DFT results

| Crystal | Space group | System | Method | Remark | Result |
|---|---|---|---|---|---|
| Tb₂Co₃Ga₉ | No. 63 | - | DFT-r2SCAN | - | Tb 5d partial density of states at the Fermi level per eV per Tb atom 0.48; Co 3d partial density of states at the Fermi level per eV per Co atom 0.75; Ga 4s partial density of states at the Fermi level per eV per Ga atom 0.022; Ga 4p partial density of states at the Fermi level per eV per Ga atom 0.16 |
| Tl3B3Se10 | P-1 | - | r²SCAN shifted to the HSE06 gap | - | computed absorption threshold measured from the band-gap energy 0.16 eV; E_onset (direct absorption, α = 10/μm) 2.54 eV; direct contribution to the absorption coefficient at 589 nm 0.00 per μm; maximum theoretical PV efficiency for a 0.5-micrometer-thick absorber (direct absorption only) 15.9 % |
| A15 Nb₃Os | No. 223 | - | r²SCAN with the coupling to phonons | - | γ (r2SCAN) 10.34 mJ/(mol K²) |
| NbV₆Mo₂ | No. 12 | - | DFT-r2SCAN | - | density of states at the Fermi level 1.20 per eV per atom |
| uranium monoarsenide (UAs) | No. 166 | - | DFT-r2SCAN | - | U 6d partial density of states at the Fermi level per eV per U atom 0.29; U 5f partial density of states at the Fermi level per eV per U atom 0.81; As 4s partial density of states at the Fermi level per eV per As atom 0.001; As 4p partial density of states at the Fermi level per eV per As atom 0.042 |
| SrMg₂Al₉ | No. 166 | - | DFT-r2SCAN | - | avg. Bader charge (Sr) 1.25 e; avg. Bader charge (Mg) 1.52 e; avg. Bader charge (Al) -0.48 e |
| YScPt4Ga2 | P-6m2 | - | DFT-r2SCAN | - | elastic tensor component C11 224 GPa; elastic tensor component C12 143 GPa; elastic tensor component C13 105 GPa; elastic tensor component C33 209 GPa; elastic tensor component C44 49.5 GPa |
| GaGePo | No. 166 | - | DFT-HSE06 | - | computed E_g 0.16 eV |
| Ba₂YCu₂CoO₇ | No. 46 | wavelength: 633, thickness: 10 | DFT-r2SCAN | - | volume-normalized absorption cross-section of a small spherical particle in water, averaged over λ = 400–700 nm 11.0 μm² per μm³; volume-normalized absorption cross-section of a small spherical particle in water, averaged over λ = 700–1350 nm 7.1 μm² per μm³; mean imaginary relative permittivity ε″ due to interband transitions in the 800–2500 nm range 4.3 |
| a-Zr₀.₁₈₁₈Al₀.₁₈₁₈O₀.₆₃₆₄ | - | cobalt at the aluminum position, arithmetic mean over sites | DFT-HSE06 | this method missed its lab check; a learned potential made the glass; only 1 of 6 sites gave a value | vertical CTL (-1 → -2) vs. VBM 5.65 eV; vertical (Franck–Condon) -1 → -2 transition level below the CBM -0.11 eV |
| a-Hf₀.₅La₀.₃₉Si₀.₁₁OxNy (N/(N+O) = 0.13) | - | - | r²SCAN+rVV10 | a learned potential made the glass | c_v (harmonic, 100 K) 0.138 J g⁻¹ K⁻¹; c_v (harmonic, 150 K) 0.197 J g⁻¹ K⁻¹; c_v (harmonic, 200 K) 0.242 J g⁻¹ K⁻¹; c_v (harmonic, 250 K) 0.275 J g⁻¹ K⁻¹; c_v (harmonic, 300 K) 0.300 J g⁻¹ K⁻¹; c_v (harmonic, 400 K) 0.331 J g⁻¹ K⁻¹ |
| Pb0.875Ni0.125S | Fm-3m | random alloy | r²SCAN+rVV10 | - | volume per atom 25.4 Å³/atom |